At the r2SCAN level, TaWMo (#42) shows a permittivity at 633 nm (ε1) of -3.6 and a permittivity at 633 nm (ε2) of 24.
At the r2SCAN level, CsBiTe2 (#160) (remark: without LO-TO splitting) shows a highest zone-center phonon of 126 cm-1.
At the r²SCAN+rVV10 level, Li3InGe (R3m) shows a formation energy of -0.31 eV/atom.
At the r²SCAN+rVV10 level, a film of P6_3/mmc Mg(10-11) on I4_1/amd HfSiO4(100) shows a shortest distance across of 1.95 Å and an interface dipole of 0.06 eV.
At the r²SCAN+U+rVV10 level, TlCuCoCl6 (P1) shows a hole mass (at 7° from [011]) of 1.7 m_e, a hole mass (at 3° from [01−1]) of 2.8 m_e and a hole mass (at 7° from the normal to the bc plane) of 6.8 m_e.
According to r²SCAN+rVV10, tantalum diselenide (#2) has a states at Fermi level with spin-orbit coupling of 0.29 per eV per atom.
According to r2SCAN, TlAlF4 (C2/c) has a vibrational free energy (50 K) of 53 meV/atom, a vibrational free energy (100 K) of 50 meV/atom, a vibrational free energy (200 K) of 34 meV/atom, a vibrational free energy (298 K) of 10 meV/atom, a vibrational free energy (600 K) of -102 meV/atom and a vibrational free energy (1000 K) of -307 meV/atom.
According to r²SCAN+rVV10, RbAgPb2Br6 (#146) has an energy above hull of 76 meV/atom, a cohesive energy of 2.98 eV/atom, a density of 5.15 g/cm³ and a formation energy with spin-orbit coupling of -1.013 eV/atom.